First-principles data

KScIrO4 (I4mm); DFT (PBEsol); unit cell volume (14 atoms): 173.3 Å³
Mg3CoAu2 (P4/mmm); SevenNet-l3i5 (machine-learned potential) (remark: doubtful: it relaxed to a cell whose proportions differ from the given one's by over 8%); unit cell volume: 101.5 Å³; number of formula units Z: 1
CuGePS (R3m); DFT (PBEsol); unit cell volume (hexagonal axes, 12 atoms): 221.2 Å³; volume per atom: 18.44 Å³
GeSi4C5 (I-4m2); DFT (PBE); unit cell volume: 216.5 Å³; number of formula units Z: 2
Al4P2AsSb (R3m); PET-OMAD-S (machine-learned potential); unit cell volume (hexagonal axes, 24 atoms): 551.6 Å³
Sr16Mn7RuMo8O48 (P-1); r2SCAN+U; unit cell volume: 1020 Å³; number of atoms in the cell: 80; volume per atom: 12.75 Å³
ZrGa3 (Pm-3m); DFT (r2SCAN); unit cell volume: 68.40 Å³; number of atoms in the cell: 4
HfZrH4S4 (C2/m); rVV10; unit cell volume: 382.0 Å³; number of formula units Z: 2
Al2WO6 (P-31m); r2SCAN+rVV10; unit cell volume: 83.25 Å³; number of atoms in the cell: 9; volume per atom: 9.250 Å³
V3ReW2P6 (P-31m); SevenNet-l3i5 (machine-learned potential); unit cell volume: 164.2 Å³; number of atoms in the cell: 12
CaHfV2O8 (I-4m2); PBE+U; unit cell volume (Z = 2): 309.4 Å³
HfZrSe4 (P-4m2); DFT (PBE); unit cell volume: 145.1 Å³; number of formula units Z: 1
FeCoB2 (Amm2); PET-OMat-S (machine-learned potential); unit cell volume: 62.84 Å³; number of formula units Z: 2
MnFeO4 (P312); DFT (r2SCAN); unit cell volume: 164.0 Å³; number of atoms in the cell: 18
orthorhombic CaHfO3 (Pnma); hybrid DFT (HSE06); unit cell volume: 254.4 Å³; number of atoms in the cell: 20; volume per atom: 12.72 Å³
InSn2As2 (R-3m); vdW-DF3-opt2; unit cell volume (hexagonal axes): 386.6 Å³; number of atoms in the cell: 15; volume per atom: 25.77 Å³